DFT results

With OFR2, we obtain for AgSbTe2 [Amm2] a unit cell volume (8 atoms) of 215.2 Å³.

With r²SCAN+rVV10, we obtain for Cu2Ni4Se5 [P63/mmc] a volume of the unit cell (Z = 2) of 350.0 Å³ and a volume per atom of 15.91 Å³.

Calculations on Sc5Pd2 [Ibam] with r2SCAN yield a cell volume V of 585.5 Å³, a number of formula units Z of 4 and a volume per atom of 20.91 Å³.

With r²SCAN+U, we obtain for MnO [Pca21] a cell volume V of 327.6 Å³ and a number of atoms in the cell of 24.

Calculations on Hf2SiGe3N8 [Cm] with PBEsol yield a unit cell volume of 303.9 Å³ and a number of formula units Z of 2.

Calculations on Nb3Ru [C2/m] with PBEsol yield a unit cell volume (Z = 2) of 130.6 Å³.

Calculations on TlEr2W2O8(AsO4) [C2/c] with PBE0 yield a unit cell volume of 1395 Å³, a number of formula units Z of 4 and a volume per atom of 19.38 Å³.

Calculations on YGaN2 [Pmc21] with r2SCAN yield a conventional cell volume of 115.4 Å³ and a number of formula units Z of 2.

Calculations on TlGaO3 [C2/m] with r²SCAN+rVV10 yield a unit-cell volume (20 atoms) of 262.8 Å³.

Calculations on ScCrGe2 [Cmcm] with PET-OMat-S (machine-learned potential) yield a volume of the unit cell of 290.0 Å³, a number of formula units Z of 4 and a volume per atom of 18.13 Å³.

Calculations on CsPS3 [C2221] with r²SCAN+rVV10 yield a conventional cell volume of 570.0 Å³ and a number of atoms in the cell of 20.

With PET-OMat-S (machine-learned potential), we obtain for Zr2Ti3C4N [Immm] a cell volume V (Z = 2) of 225.2 Å³ and a volume per atom of 11.26 Å³.

Calculations on TiP-type ZrAs with r2SCAN yield a unit cell volume (Z = 4) of 163.9 Å³ and a volume per atom of 20.49 Å³.

Calculations on LiPa3O8 [Pm-3m] with HSE06 yield a unit cell volume of 148.4 Å³, a number of formula units Z of 1 and a volume per atom of 12.37 Å³.

With PET-OMat-S (machine-learned potential), we obtain for WMoAl10 [P312] a unit-cell volume of 184.6 Å³, a number of formula units Z of 1 and a volume per atom of 15.39 Å³.

With SevenNet-l3i5 (machine-learned potential), we obtain for TiNi5 [Cmmm] a volume of the conventional unit cell (Z = 2) of 136.7 Å³ and a volume per atom of 11.39 Å³.

Calculations on WTi2IrO8 [Cmm2] with PBEsol yield a cell volume V (24 atoms) of 255.9 Å³.

Calculations on GdZrO4 [P-1] with r2SCAN yield a volume of the conventional unit cell of 994.3 Å³ and a number of formula units Z of 12.

Calculations on HfNbCN [P4/mmm] with r2SCAN yield a unit cell volume (4 atoms) of 45.94 Å³ and a volume per atom of 11.48 Å³.

Calculations on GaSn2Sb [Pmm2] with r²SCAN+rVV10 yield a cell volume V (Z = 4) of 507.2 Å³ and a volume per atom of 31.70 Å³.

With PET-OMat-S (machine-learned potential), we obtain for Sn3Si [P-4m2] a volume of the unit cell of 128.8 Å³, a number of atoms in the cell of 4 and a volume per atom of 32.20 Å³.

With LDA, we obtain for Sc6Cu16Si7 [Fm-3m] a unit-cell volume (Z = 4) of 1507 Å³.

Calculations on SnSi3Ge4 [Pm] with GFN1-xTB (tight binding) yield a cell volume of 193.2 Å³ and a number of formula units Z of 1.

Calculations on ZrTiO4 [Cmmm] with MACE-MPA-0 (machine-learned potential) yield a unit cell volume (12 atoms) of 143.8 Å³ and a volume per atom of 11.98 Å³.

Calculations on CrZrHfN3 [P3m1] with PBEsol yield a unit cell volume of 63.00 Å³ and a number of atoms in the cell of 6.

Calculations on Au2O3 [Fdd2] with MACE-MPA-0 (machine-learned potential) yield a conventional cell volume (40 atoms) of 565.8 Å³.

With PBEsol, we obtain for Ba3Mg2Cu2Sb4 [P-3m1] a cell volume of 324.9 Å³ and a number of formula units Z of 1.

Calculations on Ca3ZnO4 [Pmn21] with r2SCAN yield a unit cell volume of 241.6 Å³ and a number of atoms in the cell of 16.

With r2SCAN, we obtain for KNbO2F2 [P21/m] a cell volume (12 atoms) of 187.8 Å³ and a volume per atom of 15.65 Å³.

With r²SCAN+D4, we obtain for LaAcMo2N6 [Cm] a cell volume (Z = 2) of 269.4 Å³.

Calculations on SiC [C2/m] with PBEsol yield a volume of the conventional unit cell (Z = 8) of 171.8 Å³.

Calculations on AgCo2BO4 [I-42m] with r2SCAN (remark: not the ground state) yield a unit-cell volume of 165.3 Å³ and a number of formula units Z of 2.